Computed values

BLYP gives Rb4O8I3Cl (Imm2) (remark: doubtful: it includes the strain energy of another functional's geometry) an energy of mixing ΔE_mix (reference states: RbO2Cl and RbO2I, both in space group Cmcm) of 8.645 meV per atom.